Computed values

| Crystal | Space group | System | Functional | Remark | Result |
|---|---|---|---|---|---|
| Si3As4 | I-42m | - | HSE06 | - | calculated energy gap 0.64 eV |
| ScIn(BO<sub>3</sub>)<sub>2</sub> | R-3 | substitutional Zr impurity at the Sc site | HSE06 | further charges may be stable | (+/0) defect level above the top of the valence band 5.16 eV; (+/0) defect level below the bottom of the conduction band 0.81 eV; (0/−) defect level above the top of the valence band 5.40 eV; (0/−) defect level below the bottom of the conduction band 0.58 eV; (−/3−) defect level above the top of the valence band 5.82 eV; (−/3−) defect level below the bottom of the conduction band 0.16 eV |
| scheelite-type calcium molybdenum oxide | I4<sub>1</sub>/a | substitutional La impurity at the Ca site, in the growth environment that most promotes this defect | r2SCAN with HSE06 band edges | further charges may be stable | defect formation energy ΔH<sub>D</sub>,q (q = +1, E<sub>F</sub> = E<sub>V</sub>) -3.75 eV; defect formation energy ΔH<sub>D</sub>,q (q = 0, E<sub>F</sub> = E<sub>V</sub>) 0.03 eV |
| Rb3AsSe4 | Pnma | at 300 K | r2SCAN+rVV10 | - | phononic part of the thermal conductivity 0.37 W/(m K); isotopically pure lattice thermal conductivity 0.37 W/(m K); lattice thermal conductivity κ<sub>L</sub> for 100 nm grains 0.33 W/(m K); lattice thermal diffusivity (D<sub>lat</sub>) 0.31 mm²/s; volumetric specific heat at constant volume 1.18 MJ/(m³ K); heat-capacity-weighted anharmonic phonon linewidth as a percentage of frequency 5.2 |
| NaInS<sub>2</sub> | R-3m | p-type transport | r2SCAN + SOC | - | S (600 K, doping 1e+18 cm⁻³) 785 μV/K; S (600 K, doping 1e+19 cm⁻³) 587 μV/K; S (600 K, doping 1e+20 cm⁻³) 389 μV/K; S (600 K, doping 1e+21 cm⁻³) 198 μV/K |
| Pt<sub>2</sub>NiSi | Fmmm | - | r²SCAN | - | average Pt Bader charge -0.64 e; average Ni Bader charge 0.12 e; average Si Bader charge 1.17 e |
| Rb<sub>2</sub>Mg<sub>5</sub>As<sub>4</sub> | Cmcm | - | r2SCAN+rVV10 | - | ΔE<sub>hull</sub> 0.0 meV per atom; cohesive energy of the solid 2.92 eV/atom; theoretical density 3.57 g/cm3 |
| TlNiMo<sub>2</sub>O<sub>8</sub> | P-3m1 | - | r2SCAN+U | - | Mo–O nearest-neighbor distance 1.72 Å; Ni–O nearest-neighbor distance 2.03 Å; Tl–O nearest-neighbor distance 2.55 Å |
| monolayer ZrS2 on Au(111) | - | - | r2SCAN+rVV10 with HSE06 band edges | this method failed a lab check: a barrier's change between two contacts, against spectra | Schottky barrier to the conduction band 0.324 eV; Schottky barrier to the valence band 1.662 eV |
| Y<sub>3</sub>Si<sub>6</sub>N<sub>11</sub> | P4bm | p-type transport | HSE06 + SOC | - | (S²σ/τ)_max at T = 300 K 6.7 ×10¹⁰ W/(m K² s); (S²σ/τ)_max at T = 600 K 14 ×10¹⁰ W/(m K² s); (S²σ/τ)_max at T = 900 K 18 ×10¹⁰ W/(m K² s) |
| CeCoOs | Imma | - | r²SCAN | - | interband part of Im ε(ω) at a photon energy of 3 eV 22; interband part of Im ε(ω) at a photon energy of 5 eV 9.3 |
| ScCoB<sub>4</sub> | Pbam | - | r²SCAN | - | stiffness matrix element C<sub>11</sub> 541 GPa; stiffness matrix element C<sub>12</sub> 132 GPa; stiffness matrix element C<sub>13</sub> 86.7 GPa; stiffness matrix element C<sub>22</sub> 537 GPa; stiffness matrix element C<sub>23</sub> 97.1 GPa; stiffness matrix element C<sub>33</sub> 428 GPa |